Simulation summary

Calculations on rhombohedral Co$_3$MnO$_8$ (R$\bar{3}$m) (600 K) with r2SCAN+U+rVV10 yield a lattice thermal conductivity along the a axis of 71 W/(m K), a b-axis lattice thermal conductivity of 71 W/(m K) and a phonon thermal conductivity parallel to c of 2.1 W/(m K).